Calculated properties

compound  symmetry  theory  result
LaCeIr2Ga6  Amm2  MACE-MPA-0 (machine-learned potential)  unit cell volume 397.5 Å³; number of formula units Z 2; volume per atom 19.87 Å³
GaAlNAs  P3m1  MACE-MPA-0 (machine-learned potential)  unit cell volume 66.60 Å³; number of atoms in the cell 4
Pt2I3Cl  P21  r2SCAN  unit cell volume (12 atoms) 394.8 Å³
ZnTe  R3m  PET-MAD-S 1.6 (machine-learned potential)  unit cell volume (hexagonal axes) 855.8 Å³; number of atoms in the cell 30; volume per atom 28.53 Å³
CuAsF6  R-3  r2SCAN  unit cell volume (hexagonal axes) 311.3 Å³; number of atoms in the cell 24
NbN  I4_1md  r2SCAN  unit cell volume (8 atoms) 86.96 Å³
Sn3As4  P-43m  TPSS  unit cell volume 197.1 Å³; number of formula units Z 1
LuIr3B2  P6/mmm  MACE-MPA-0 (machine-learned potential)  unit cell volume (6 atoms) 79.78 Å³; volume per atom 13.30 Å³
BiSbF7  P1  HSE06  unit cell volume (Z = 2) 348.3 Å³
Cd2VO4  C2/m  r2SCAN  unit cell volume 185.0 Å³; number of atoms in the cell 14; volume per atom 13.21 Å³
AgCo2O4  C2/m  r2SCAN+U  unit cell volume 421.7 Å³; number of atoms in the cell 42
KGdThTe6  Amm2  r2SCAN+rVV10  unit cell volume 644.6 Å³; number of atoms in the cell 18
BSe  P6_3/mmc  rev-vdW-DF2  unit cell volume 53.82 Å³; number of formula units Z 2
ordered Cs0.5Rb0.5SrSb  P4mm  HSE06  unit cell volume 284.1 Å³; number of atoms in the cell 6; volume per atom 47.34 Å³
CuPdTe3  P4/nmm  r2SCAN+rVV10  unit cell volume 238.5 Å³; number of formula units Z 2
Rb2LiAgThO4  Cm  PBEsol0+SOC  unit cell volume 308.3 Å³; number of formula units Z 2; volume per atom 17.13 Å³